First-principles data

tetragonal Cr4Ru (#87), biaxial ε∥ = +2%, (001) plane by PET-OMAD-S (machine-learned potential) => strain energy Es 12.75 meV/atom, avg. in-plane stress (+ = tension) 8.676 GPa
tetragonal Zr3GeO8 (#121), uniaxial strain ∥ [001]: +0.8% by r2SCAN meta-GGA => strain energy Es 0.542 meV/atom, uniaxial stress (tension positive) 2.260 GPa